First-principles data

When Sr2Ag (C2/m, No. 12) is calculated with phonons alone in r2SCAN, at 300 K, the electronic mean free path ℓ at room temperature from r²SCAN, with any spin–orbit coupling correction included is 10.1 nm and the electron-phonon resistivity ρ_e-ph at room temperature is 25.58 μΩ cm.